Computed values

gamma-CaCl2·4H2O was studied in r2SCAN+rVV10, where its conduction-band density-of-states effective mass equals 0.47 m0, its effective DOS Nc (T = 300 K) equals 8.2e+18 cm⁻³, its E_CB2 − E_CB1 equals 1.87 eV, its effective mass of holes equals 4.6 m0, its density-of-states mass md* for holes equals 7.3 m0 and its NV (300 K) equals 4.9e+20 cm⁻³.